[r2SCANh] LiNbO3-type ZnSnO3 (R3c): computed direct band gap = 3.00 eV, computed fundamental gap including spin–orbit effects = 2.99 eV, crystal density = 6.93 g cm⁻³, decomposition energy ΔE_d (compound minus competing phases) = 32 meV/atom [expt.: band gap = 3.4 eV]
[DFT (r2SCAN)] CuMgF5 (Immm): convex hull distance ΔE_hull = 80 meV/atom, atomisation energy per atom = 3.94 eV/atom, crystal density = 3.61 g cm⁻³